{"formula": "trigonal Pb₂SnSTe₂", "sg": "No. 156", "case": "external pressure of 3 GPa", "xc": "GGA-PBEsol", "lowest optical phonon at the zone centre (negative if imaginary) [cm⁻¹]": 55.33}
{"formula": "glassy antimony-selenium (24 at.% Sb and 76 at.% Se)", "xc": "r²SCAN+rVV10", "density [g/cm³]": 4.839, "mean bond length [Å]": 2.554, "formation energy [eV/atom]": -0.062}